Simulation summary

- MgTeO4 [P2/c], Mg vacancy: r2SCAN with HSE06 band edges (remark: further charges may be stable) number of singly occupied orbitals in the -1 charge state 1, number of singly occupied orbitals in the -2 charge state 0.00
- SrIn2As2 [P6_3/mmc]: r2SCAN+D3 second-order elastic constant C33 98.2 GPa, second-order elastic constant C44 31.4 GPa, second-order elastic constant C66 35.3 GPa